formula  space group  method  bulk modulus [GPa]
Mn<sub>2</sub>CrGeS<sub>6</sub>  R3  r2SCAN meta-GGA  83